Task: estimate the DFT (r2SCAN) result for calcium thioaluminate (No. 62) (T = 300 K).
Answer: lattice thermal conductivity 3.8 W/(m K), isotopically pure lattice thermal conductivity 3.8 W/(m K), lattice thermal conductivity in 100 nm grains 2.6 W/(m K), lattice thermal diffusivity 2.3 mm²/s, isochoric heat capacity 1.67 MJ/(m³ K) and heat capacity weighted anharmonic linewidth percent of frequency 2.0

Task: estimate the DFT (r2SCAN) result for CuMg₄O₅ (No. 12) (T = 300 K).
Answer: lattice thermal conductivity 17 W/(m K), isotopically pure lattice thermal conductivity 18 W/(m K), lattice thermal conductivity in 100 nm grains 9.0 W/(m K), lattice thermal diffusivity 5.1 mm²/s, isochoric heat capacity 3.35 MJ/(m³ K) and heat capacity weighted anharmonic linewidth percent of frequency 1.4

Task: estimate the DFT (r2SCAN) result for IrGe (No. 62) (T = 600 K) (remark: metallic, and in good metals electrons carry most of the heat; by r2SCAN, their part is 21 W/(m K) at 300 K; the lattice part leaves out scattering by electrons, so may be too high).
Answer: lattice thermal conductivity (a) 2.7 W/(m K), lattice thermal conductivity (b) 1.4 W/(m K) and lattice thermal conductivity (c) 2.2 W/(m K)

Q: What does DFT (r2SCAN) give for Cs₂TiGe₃O₉ (No. 176) (T = 300 K)?
A: The lattice thermal conductivity (a) is 1.7 W/(m K), the lattice thermal conductivity (b) is 1.7 W/(m K) and the lattice thermal conductivity (c) is 2.6 W/(m K).

Task: estimate the r²SCAN+rVV10 result for GeSiS₃ (No. 14) (T = 600 K).
Answer: lattice thermal conductivity 0.98 W/(m K), isotopically pure lattice thermal conductivity 0.98 W/(m K), lattice thermal conductivity in 100 nm grains 0.83 W/(m K), lattice thermal diffusivity 0.57 mm²/s, isochoric heat capacity 1.71 MJ/(m³ K) and heat capacity weighted anharmonic linewidth percent of frequency 4.7

Task: estimate the DFT (r2SCAN) result for In₂SnO₅ (No. 62) (T = 300 K).
Answer: lattice thermal conductivity 2.3 W/(m K), isotopically pure lattice thermal conductivity 2.3 W/(m K), lattice thermal conductivity in 100 nm grains 1.8 W/(m K), lattice thermal diffusivity 0.87 mm²/s, isochoric heat capacity 2.60 MJ/(m³ K) and heat capacity weighted anharmonic linewidth percent of frequency 7.7

Q: What does DFT (r2SCAN) give for Gd₆BiO₁₂ (No. 148) (T = 300 K) (remark: metallic, and in good metals electrons carry most of the heat; the lattice part leaves out scattering by electrons, so may be too high)?
A: The lattice thermal conductivity is 5.6 W/(m K), the isotopically pure lattice thermal conductivity is 5.6 W/(m K), the lattice thermal conductivity in 100 nm grains is 3.6 W/(m K), the lattice thermal diffusivity is 2.3 mm²/s, the isochoric heat capacity is 2.39 MJ/(m³ K) and the heat capacity weighted anharmonic linewidth percent of frequency is 2.0.

Q: What does DFT (r2SCAN) give for Co₅PtS₈ (No. 216) (T = 600 K) (remark: metallic, and in good metals electrons carry most of the heat; the lattice part leaves out scattering by electrons, so may be too high)?
A: The lattice thermal conductivity is 5.0 W/(m K), the isotopically pure lattice thermal conductivity is 5.0 W/(m K), the lattice thermal conductivity in 100 nm grains is 3.3 W/(m K), the lattice thermal diffusivity is 1.9 mm²/s, the isochoric heat capacity is 2.64 MJ/(m³ K) and the heat capacity weighted anharmonic linewidth percent of frequency is 1.5.

Task: estimate the DFT (r2SCAN) result for ZnWN2 (P63/mmc) (at 600 K).
Answer: lattice thermal conductivity (a) 9.0 W/(m K), lattice thermal conductivity (b) 9.0 W/(m K) and lattice thermal conductivity (c) 3.4 W/(m K)

Task: estimate the r²SCAN+rVV10 result for magnesium thiogallate (No. 166) (T = 600 K).
Answer: lattice thermal conductivity 7.2 W/(m K), isotopically pure lattice thermal conductivity 7.3 W/(m K), lattice thermal conductivity in 100 nm grains 5.1 W/(m K), lattice thermal diffusivity 3.7 mm²/s, isochoric heat capacity 1.94 MJ/(m³ K) and heat capacity weighted anharmonic linewidth percent of frequency 2.5

Q: What does DFT (r2SCAN) give for Sc₃GaO₆ (No. 148) (T = 600 K)?
A: The lattice thermal conductivity (a) is 6.5 W/(m K), the lattice thermal conductivity (b) is 6.5 W/(m K) and the lattice thermal conductivity (c) is 5.9 W/(m K).

Task: estimate the DFT (r2SCAN) result for SrAu₂S₄ (No. 88) (T = 300 K).
Answer: lattice thermal conductivity 8.4 W/(m K), isotopically pure lattice thermal conductivity 8.5 W/(m K), lattice thermal conductivity in 100 nm grains 3.9 W/(m K), lattice thermal diffusivity 5.1 mm²/s, isochoric heat capacity 1.66 MJ/(m³ K) and heat capacity weighted anharmonic linewidth percent of frequency 0.91

Q: What does r²SCAN+rVV10 give for MgGa₂Te₄ (No. 166) (T = 300 K)?
A: The lattice thermal conductivity is 4.7 W/(m K), the isotopically pure lattice thermal conductivity is 4.8 W/(m K), the lattice thermal conductivity in 100 nm grains is 3.0 W/(m K), the lattice thermal diffusivity is 3.7 mm²/s, the isochoric heat capacity is 1.29 MJ/(m³ K) and the heat capacity weighted anharmonic linewidth percent of frequency is 1.6.

Q: What does DFT (r2SCAN) give for ScGa₂AlO₆ (No. 15) (T = 600 K)?
A: The lattice thermal conductivity is 6.0 W/(m K), the isotopically pure lattice thermal conductivity is 6.0 W/(m K), the lattice thermal conductivity in 100 nm grains is 4.2 W/(m K), the lattice thermal diffusivity is 1.7 mm²/s, the isochoric heat capacity is 3.51 MJ/(m³ K) and the heat capacity weighted anharmonic linewidth percent of frequency is 2.8.

Task: estimate the DFT (r2SCAN) result for Sr4ZrN4 (P-1) (at 600 K).
Answer: lattice thermal conductivity (a) 1.6 W/(m K), lattice thermal conductivity (b) 1.6 W/(m K) and lattice thermal conductivity (c) 1.7 W/(m K)

Task: estimate the DFT (r2SCAN) result for CoScTe (No. 216) (T = 300 K).
Answer: lattice thermal conductivity 15 W/(m K), isotopically pure lattice thermal conductivity 16 W/(m K), lattice thermal conductivity in 100 nm grains 9.8 W/(m K), lattice thermal diffusivity 7.1 mm²/s, isochoric heat capacity 2.12 MJ/(m³ K) and heat capacity weighted anharmonic linewidth percent of frequency 0.44

Q: What does DFT (r2SCAN) give for CaMgSn (No. 189) (T = 300 K)?
A: The lattice thermal conductivity is 3.4 W/(m K), the isotopically pure lattice thermal conductivity is 3.5 W/(m K), the lattice thermal conductivity in 100 nm grains is 2.1 W/(m K), the lattice thermal diffusivity is 2.3 mm²/s, the isochoric heat capacity is 1.48 MJ/(m³ K) and the heat capacity weighted anharmonic linewidth percent of frequency is 1.1.

Task: estimate the DFT (r2SCAN) result for triclinic tungsten trioxide (T = 300 K).
Answer: lattice thermal conductivity (a) 8.7 W/(m K), lattice thermal conductivity (b) 6.7 W/(m K) and lattice thermal conductivity (c) 5.4 W/(m K)

Task: estimate the r²SCAN+U result for CaMnGe₂O₆ (No. 15) (T = 600 K).
Answer: lattice thermal conductivity (a) 2.4 W/(m K), lattice thermal conductivity (b) 1.9 W/(m K) and lattice thermal conductivity (c) 3.3 W/(m K)

Q: What does r²SCAN+rVV10 give for CsCdAuS₂ (No. 67) (T = 300 K)?
A: The lattice thermal conductivity (a) is 0.81 W/(m K), the lattice thermal conductivity (b) is 0.52 W/(m K) and the lattice thermal conductivity (c) is 1.0 W/(m K).

Q: What does DFT (r2SCAN) give for SrGe₂B₂O₈ (No. 62) (T = 300 K)?
A: The lattice thermal conductivity is 3.1 W/(m K), the isotopically pure lattice thermal conductivity is 3.1 W/(m K), the lattice thermal conductivity in 100 nm grains is 2.3 W/(m K), the lattice thermal diffusivity is 1.4 mm²/s, the isochoric heat capacity is 2.20 MJ/(m³ K) and the heat capacity weighted anharmonic linewidth percent of frequency is 2.0.

Task: estimate the DFT (r2SCAN) result for Sr₂SiO₃Cl₂ (No. 87) (T = 300 K).
Answer: lattice thermal conductivity (a) 0.94 W/(m K), lattice thermal conductivity (b) 0.94 W/(m K) and lattice thermal conductivity (c) 1.1 W/(m K)

Q: What does r²SCAN+rVV10 give for Ag₃CuIn₄Te₈ (No. 81) (T = 300 K)?
A: The lattice thermal conductivity (a) is 1.8 W/(m K), the lattice thermal conductivity (b) is 1.8 W/(m K) and the lattice thermal conductivity (c) is 1.5 W/(m K).

Task: estimate the r²SCAN+rVV10 result for CuIn3P2Te2 (P-4m2) (at 600 K).
Answer: lattice thermal conductivity (a) 5.2 W/(m K), lattice thermal conductivity (b) 5.2 W/(m K) and lattice thermal conductivity (c) 3.3 W/(m K)